Computed values

1. Li2O (Fm-3m), Zr substituting for Li, 1 in 32: HSE06 ΔE_sub 6.73 eV
2. monoclinic Lu2SiO5 (P21/c), S(O) (site 2 of 5), 1 out of 20: SevenNet-l3i5 (machine-learned potential) ΔE_sub 3.74 eV
3. orthorhombic ordered Sn0.125Ge0.625Si0.25 (Pmm2), Sb(Sn), 1 out of 4: MS0 (remark: doubtful: it includes the strain energy of another functional's geometry) ΔE_sub 0.86 eV
4. hexagonal CoTiSi (P-62m), Fe(Co), 1 out of 9: HSE06 ΔE_sub 0.98 eV
5. cubic ThGe (Fm-3m), In(Ge), 1 out of 16: PBEsol ΔE_sub 1.75 eV
6. orthorhombic TiZrN (Pmmn), C(N), 1 out of 8: AM05 (remark: doubtful: it includes the strain energy of another functional's geometry) ΔE_sub 1.88 eV
7. rhombohedral TaBiBa2O6 (R-3), W(Ba), 1 out of 6: r2SCAN ΔE_sub 7.16 eV
8. hexagonal Ge2Bi2Te5 (P-3m1), As(Te) (next to 3 Bi and 3 Ge), 1 out of 20: r2SCAN+rVV10 (remark: doubtful) ΔE_sub 0.80 eV